Simulation summary

PBE0 gives the Cl-F pair (ClO–FO) in corundum (Al$_{2}$O$_{3}$) (remark: the host may rearrange around Cl_O(-1)) a binding energy (positive if they attract) (Cl_O(-1) + F_O(-1) → Cl_O–F_O(-2)) of 1.65 eV.
r2SCAN gives O on N's site next to O on N's site in Si2N2O (Cmc21) (remark: the host may rearrange around O_N–O_N(-1)) a binding energy (positive if they attract) (O_N(-1) + O_N(0) → O_N–O_N(-1)) of 1.41 eV.
HSE06 gives the Al-H pair (Al$_{\mathrm{Si}}$–H$_{\mathrm{i}}$) in alpha-quartz SiO$_{2}$ (P3$_{2}$21, #154) (remark: Al_Si–H_i(-2) is lower with its parts further apart) a binding energy (positive if they attract) (Al_Si(-1) + H_i(-1) → Al_Si–H_i(-2)) of -1.08 eV.
HSE06 gives the Ta-H pair (Ta$_{\mathrm{Hf}}$–H$_{\mathrm{i}}$) in monoclinic HfO$_{2}$ (P2$_{1}$/c, #14) a binding energy (positive if they attract) (Ta_Hf(+1) + H_i(+1) → Ta_Hf–H_i(+2)) of -0.15 eV, a binding energy (positive if they attract) (Ta_Hf(+1) + H_i(-1) → Ta_Hf–H_i(0)) of 0.65 eV, a binding energy (positive if they attract) (Ta_Hf(0) + H_i(-1) → Ta_Hf–H_i(-1)) of 0.23 eV and a binding energy (positive if they attract) (Ta_Hf(-1) + H_i(-1) → Ta_Hf–H_i(-2)) of -0.10 eV.
r2SCAN predicts that the Al-H pair (Al$_{\mathrm{C}}$–H$_{\mathrm{i}}$) in C (Fd$\bar{3}$m, #227) has a binding energy (positive if they attract) (Al_C(-1) + H_i(+1) → Al_C–H_i(0)) of 2.45 eV, a binding energy (positive if they attract) (Al_C(-1) + H_i(0) → Al_C–H_i(-1)) of -0.28 eV and a binding energy (positive if they attract) (Al_C(-1) + H_i(-1) → Al_C–H_i(-2)) of -1.23 eV.
HSE06 predicts that the Ti-O pair (Ti$_{\mathrm{Zr}}$–O$_{\mathrm{i}}$) in m-ZrO$_{2}$ (remark: the host may rearrange around Ti_Zr–O_i(-3)) has a binding energy (positive if they attract) (Fermi level at the conduction band's bottom) of -0.11 eV.
HSE06 gives an oxygen divacancy (VO–VO) in wurtzite BeO (remark: v_O–v_O(+4) may not be converged) a binding energy (positive if they attract) (v_O(+2) + v_O(+2) → v_O–v_O(+4)) of -2.25 eV.
HSE06 predicts that the H-O pair (H$_{\mathrm{i}}$–O$_{\mathrm{i}}$) in monoclinic Ga$_{2}$O$_{3}$ has a binding energy (positive if they attract) (Fermi level at the host's own trapped hole's level) of -0.24 eV, a binding energy (positive if they attract) (Fermi level at mid-gap) of 0.32 eV and a binding energy (positive if they attract) (Fermi level at the conduction band's bottom) of 1.79 eV.
r2SCAN gives the As-O pair (AsGa–OAs) in zinc-blende GaAs (F$\bar{4}$3m, #216) (remark: the host may rearrange around O_As(-1)) a binding energy (positive if they attract) (As_Ga(0) + O_As(-1) → As_Ga–O_As(-1)) of 1.45 eV.
PBE0 gives the Sn-vacancy pair (SnIn–VIn) in InGaZnO$_{4}$ (P2/m, #10) (atomically ordered alloy) a binding energy (positive if they attract) (Sn_In(+1) + v_In(-2) → Sn_In–v_In(-1)) of 1.00 eV and a binding energy (positive if they attract) (Sn_In(+1) + v_In(-3) → Sn_In–v_In(-2)) of 1.22 eV.
PBE0 predicts that the Na-Y pair (NaCa–YCa) in CaF$_{2}$ (Fm$\bar{3}$m, #225) has a binding energy (positive if they attract) (Na_Ca(0) + Y_Ca(+1) → Na_Ca–Y_Ca(+1)) of 0.20 eV and a binding energy (positive if they attract) (Na_Ca(-1) + Y_Ca(+1) → Na_Ca–Y_Ca(0)) of 0.56 eV.
HSE06 predicts that the F-vacancy pair (FO–VZr) in ordered Hf$_{0.5}$Zr$_{0.5}$O$_{2}$ (Pc, #7) (atomically ordered alloy) (remark: F_O–v_Zr can rearrange into a lower defect; v_Zr can rearrange into a lower defect) has a binding energy (positive if they attract) (F_O(+1) + v_Zr(-2) → F_O–v_Zr(-1)) of 1.12 eV and a binding energy (positive if they attract) (F_O(+1) + v_Zr(-4) → F_O–v_Zr(-3)) of 1.58 eV.
r2SCAN gives the O-vacancy pair (OP–VP) in ZB InP (remark: the host may rearrange around O_P–v_P(+2)) a binding energy (positive if they attract) (O_P(+1) + v_P(+1) → O_P–v_P(+2)) of 0.05 eV.
HSE06 predicts that the O-vacancy pair (ON–VN) in wurtzite AlN (remark: O_N–v_N(+4) may not be converged) has a binding energy (positive if they attract) (O_N(+1) + v_N(+3) → O_N–v_N(+4)) of -1.34 eV.
HSE06 gives the Mg-Zn pair (MgIn–ZnIn) in bixbyite In$_{2}$O$_{3}$ (Ia$\bar{3}$, #206) (remark: the host may rearrange around Mg_In–Zn_In(+1); the host may rearrange around Zn_In(+1)) a binding energy (positive if they attract) (Mg_In(0) + Zn_In(+1) → Mg_In–Zn_In(+1)) of 1.51 eV.
r2SCAN predicts that the N-N pair (NO–NO) in rhombohedral LaAlO$_{3}$ (R$\bar{3}$c, #167) has a binding energy (positive if they attract) (N_O(0) + N_O(0) → N_O–N_O(0)) of 0.83 eV.
PBE0 gives a vacancy of Ge next to interstitial H in α-quartz GeO2 (P3121) (remark: v_Ge–H_i(-3) may not be converged; v_Ge–H_i can rearrange into a lower defect; v_Ge(-4) may not be converged; v_Ge can rearrange into a lower defect) a binding energy (positive if they attract) (v_Ge(-4) + H_i(+1) → v_Ge–H_i(-3)) of 4.11 eV.
HSE06 predicts that the Sn-vacancy pair (SnGe–VGe) in zinc-blende Si$_{0.5}$Ge$_{0.5}$ (atomically ordered alloy) (remark: Sn_Ge–v_Ge(0) can rearrange into a lower defect; Sn_Ge(0) can rearrange into a lower defect; v_Ge(0) can rearrange into a lower defect) has a binding energy (positive if they attract) (Fermi level at the valence band's top) of 0.41 eV and a binding energy (positive if they attract) (between neutral defects) of 0.41 eV.
HSE06 predicts that the Ga-vacancy pair (GaCd–VTe) in zinc-blende CdTe has a binding energy (positive if they attract) (Fermi level at the valence band's top) of -0.84 eV, a binding energy (positive if they attract) (Fermi level at mid-gap) of -0.23 eV, a binding energy (positive if they attract) (Fermi level at the conduction band's bottom) of 0.72 eV and a binding energy (positive if they attract) (between neutral defects) of 0.52 eV.